When Pm-3m RbCaF3(100) on P63/mmc MoTe2(0001) is calculated with r²SCAN+rVV10, the work of separation is 0.275 J/m2, the minimum atom–atom distance between film and substrate is 3.34 Å and the interfacial dipole energy is -0.226 eV.

We ran r²SCAN+rVV10 on the YCu5(0001)/YI3(0001) interface (remark: this method failed a lab check: work of separation) and found that its work of separation is 0.393 J/m2.

We ran r²SCAN+rVV10 on the Bi2S3(100)/RbO(011) interface and found that its work of separation is 0.31 J/m2, its minimum atom–atom distance between film and substrate is 3.23 Å and its interfacial dipole energy is 2.39 eV.

We ran r²SCAN+rVV10 on the VIr3(110)/AlSb(110) interface (remark: this method failed a lab check: work of separation) and found that its work of separation is 3.27 J/m2.

We ran r²SCAN+rVV10 on Fm-3m Au(100) on C2/m Lu2Si2O7(110) (remark: this method failed a lab check: work of separation) and found that its work of separation is 0.745 J/m2.

We ran r²SCAN+rVV10 on P4/nmm LaOBr(001) on Fd-3m Ge(100), fit 4 and found that its work of separation is 0.291 J/m2, its minimum atom–atom distance between film and substrate is 2.86 Å and its interfacial dipole energy is -0.245 eV.

We ran r²SCAN+rVV10 on the Ti5Si3(10-10)/RbHoS2(10-14) interface (remark: this method failed a lab check: work of separation) and found that its work of separation is 1.65 J/m2.

When the Sn(110)/WSi2(101) interface is calculated with r²SCAN+rVV10, the work of separation is 1.99 J/m2, the minimum atom–atom distance between film and substrate is 2.75 Å and the work function difference (Sn minus WSi2) is -0.64 eV.